Computed values

According to r2SCAN+rVV10 shifted to the HSE06 gap, C₁₉H₁₃BrO in P-1, #2 has an index of refraction at 589 nm for light polarized almost perpendicular to the ac-plane of 1.66, a RI at 589 nm (vibration direction 12° from a) of 1.98 and an index of refraction at 589 nm for light polarized 16° from the c-axis of 2.52.
According to DFT (r2SCAN), zirconium indium nitride (Zr₄In₂N) in I4₁/amd, #141 has a reflectance (λ = 450 nm) of 49 %, a reflectance (λ = 550 nm) of 54 %, a reflectance (λ = 633 nm) of 53 % and a reflectance (λ = 650 nm) of 52 %.
At the DFT (r2SCAN) level, FeRuIr2 in P4/mmm shows a ratio of absorption cross-section to particle volume for a small sphere suspended in water at wavelengths of 400 to 700 nm of 7.4 μm²/μm³ and a ratio of absorption cross-section to particle volume for a small sphere suspended in water at wavelengths of 700 to 1350 nm of 2.0 μm²/μm³.
At the r2SCAN+U+rVV10 level, potassium yttrium vanadium bromide (KYVBr₆) in P-31c, #163 shows a saturation magnetic polarisation Js of 0.12 T.
According to DFT (r2SCAN), MgAl2B28 in Cm has an Al 3p electron count per atom (filled states) of 1.3, an occupied Al 3p band centre relative to the VBM of -7.61 eV, a B 2p electron count per atom (filled states) of 2.4 and an occupied B 2p band centre relative to the VBM of -5.15 eV.
At the DFT (r2SCAN) level, the Ti-Ir-Ga compound TiIr₃Ga₂ in Cmmm, #65 shows an atomic volume of 14 Å^3/atom.
According to DFT (r2SCAN), the Pd-Ag-Zn-In compound PdAgZnIn in F-43m, #216 has a minimum Ag–Zn interatomic distance of 2.78 angstrom, a minimum Pd–In interatomic distance of 2.78 angstrom and a minimum Pd–Zn interatomic distance of 2.78 angstrom.
According to DFT (r2SCAN), Ti4SnC2As in P-6m2 has an Im ε_inter at ħω = 0.5 eV of 54, an Im ε_inter at ħω = 0.75 eV of 38, an Im ε_inter at ħω = 1 eV of 32, an Im ε_inter at ħω = 1.25 eV of 28, an Im ε_inter at ħω = 1.5 eV of 28 and an Im ε_inter at ħω = 2 eV of 15.
According to DFT (r2SCAN), cobalt aluminum boride (Co₂AlB₂) in P4/mbm, #127 has a magnetic moment of 0.0 μ_B/atom.
According to DFT (r2SCAN), Li5NbO5 in C2/c has a shear modulus μ of 47.1 GPa, an E-modulus of 119 GPa, a Poisson ratio of 0.26, a ρ_calc of 3.05 g/cm^3, a hydrostatic bulk modulus of 81.3 GPa and an A^U of 0.71.
According to r2SCAN+rVV10 with HSE06 band edges, Cmcm YGe(010) on top of P4₁2₁2 SiO₂(100) (remark: this method failed a lab check: a barrier's change between two metals on one substrate) has an n-type barrier height of 2.67 eV and a p-type barrier height of 4.88 eV.
At the hybrid DFT (HSE06) level, In₃Ni₃Rh₃ScY₂ in Imm2, #44 ((010) in-plane biaxial strain of +0.5%) shows a computed bandgap energy of 0.0 eV.
According to DFT (PBEsol), AuNaCs₃I₂Cl in Pm, #6 has a computed smallest valence-to-conduction band gap at the same k-point of 3.279 eV.
According to DFT (r2SCAN), Pt₂LaGeSi in P4/nmm, #129 has a hyperbolic bandwidth of 0.00 eV and a ⟨ε2^inter⟩ (800–2500 nm) of 34.
According to DFT (r2SCAN), the Sc-Zr-Al compound Sc₄ZrAl₂ in R-3m, #166 has a shear modulus μ of 37.1 GPa, an E-modulus of 94.6 GPa, a Poisson ratio of 0.28, a ρ_calc of 3.56 g/cm^3, a hydrostatic bulk modulus of 69.2 GPa and an A^U of 1.6.
At the DFT (r2SCAN) level, Mn₂GeO₆ in Cmmm, #65 shows a B0 of 255 GPa.
According to r2SCAN+rVV10, palladium tin sulfide (PdSnS) in P2₁3, #198 has a ΔEf of -0.6 eV atom⁻¹.
At the DFT (r2SCAN) level, NbBa₅N₄F₂ in Amm2, #38 shows a Pugh ratio (K/G) of 2.68, a longitudinal wave speed cL of 4.02 km s⁻¹, a transverse acoustic velocity of 2.01 km s⁻¹, an average sound velocity of 2.25 km s⁻¹, a θ_Debye of 240 K and a minimum lattice thermal conductivity κ_min of 0.57 W m⁻¹ K⁻¹.
At the hybrid DFT (HSE06) level, Rb2TeCl4Br2 in I4/mmm (on the lattice of Cs2TeCl4Br2) shows a computed smallest valence-to-conduction band gap at the same k-point of 3.378 eV and a hole conductivity effective mass (directional harmonic mean) of 1.518 m₀.
At the r2SCAN+rVV10 level, Bi₂MnSe₄ (manganese bismuth selenide) in Fd-3m, #227 shows a ΔEf of -0.5 eV atom⁻¹.
At the r2SCAN+rVV10 level, a (0 0 1)-oriented surface of AlCa₃NaAs₂Se₂ in P2/m, #10 shows a surface ionisation energy of 3.1 eV.
At the HSE06 with spin–orbit coupling level, BaAg2SnSe3S in P1 shows a 600 K intrinsic carrier concentration of 1.1e+15 cm^-3 and a 900 K intrinsic carrier concentration of 5.3e+16 cm^-3.
At the DFT (r2SCAN) level, the 119Sn nuclear gamma resonance (NGR) spectrum of Mg-Mn-Sn compound MgMnSn₄ in I4/mcm, #140 shows an isomer shift (IS) at the Sn site relative to CaSnO₃ or SnO₂ of 2.41 mm/s, a tin quadrupole splitting Δ of 0.93 mm/s, a tin electric field gradient (Vzz) of -10.8 ×10²¹ V/m² and an EFG asymmetry parameter η at the Sn site of 0.51.
At the r2SCAN with HSE06 band edges level, Fe incorporated on the Mg sublattice in magnesium zinc nitride (MgZn₂N₂) in P-3m1, #164 (remark: further charges may be stable) shows an ε(+/0) − Ev of 1.19 eV.